Simulation summary

Q: What does r²SCAN+rVV10 give for In3BiTe in P21/m, #11?
A: The D(EF) is 0.024 per eV per atom.

Task: estimate the r²SCAN result for Y3Zn4Si2 in C2/m, #12.
Answer: D(EF) 0.40 per eV per atom

Task: estimate the r²SCAN result for Sc2Pd2Zn3 in C2/m.
Answer: D(EF) 0.53 per eV per atom

Q: What does r²SCAN+U+rVV10 give for MnSbF2 in R-3m, #166?
A: The D(EF) is 0.22 per eV per atom.

Task: estimate the r²SCAN result for Sc6PtGe2Se3 in C2/m, #12.
Answer: D(EF) 0.44 per eV per atom

Q: What does r²SCAN give for La2Pt5Ge in Cm, #8?
A: The D(EF) is 0.40 per eV per atom.

Task: estimate the r²SCAN result for Fe6Co in C2/m, #12.
Answer: D(EF) 0.55 per eV per atom

Task: estimate the r²SCAN result for CaCuAu in C2/m, #12.
Answer: D(EF) 0.33 per eV per atom

Q: What does r²SCAN give for MgPd6Cu2 in P42/mnm?
A: The D(EF) is 0.65 per eV per atom.

Task: estimate the r²SCAN result for Pd2RhSb in P4/mmm, #123.
Answer: D(EF) 0.31 per eV per atom

Q: What does r²SCAN give for TiPd12Cu3 in P4/mmm, #123?
A: The D(EF) is 0.96 per eV per atom.

Task: estimate the r²SCAN result for Pd4PtIn in Cmmm, #65.
Answer: D(EF) 0.90 per eV per atom